Simulation summary

1. Y₂Hf₂O₅Se₂ in I4/mmm, F_Se center, at the allowed chemical potentials that minimize its formation energy: r2SCAN with HSE06 band edges E_form at the VBM (q = +1) -1.07 eV, E_form at the VBM (q = 0) 1.99 eV
2. CaLaGa₃ in Cmcm: r²SCAN imaginary part of the dielectric constant due to interband transitions at 3 eV 10, imaginary part of the dielectric constant due to interband transitions at 5 eV 8.4
3. La₂MgTiO₆ in P2₁/c: HSE06 εs 30.4 [expt.: static permittivity 29 (ceramic, microwave frequency)]
4. Rb₇Al₆Si₆ in Fmmm: PBEsol mean atomic volume 40.2 Å3/atom
5. sodium iodide (100)/iron monosilicide (100): r2SCAN+rVV10 W_sep 0.862 J m-2, shortest distance across the interface 2.67 angstrom, interface dipole potential step ΔV -0.892 eV
6. SrY₁₂Ni₆ in Im-3: r²SCAN imaginary part of the dielectric constant due to interband transitions at 3 eV 9.7, imaginary part of the dielectric constant due to interband transitions at 5 eV 4.3
7. Mg₂IrPd in P4/mmm: r²SCAN real relative permittivity (n² − k²) at 633 nm -5.7, optical dielectric constant (imaginary part, 633 nm) 22
8. Mn2PtAl3 in Pmmm, spins parallel: HSE06 electronic DOS in a window of about ±0.4 eV centered on the Fermi energy 0.283 states/eV per atom, spin polarisation of the electronic states near the Fermi level -23.90 %, largest single-site spin moment (m_max) 3.325 Bohr magnetons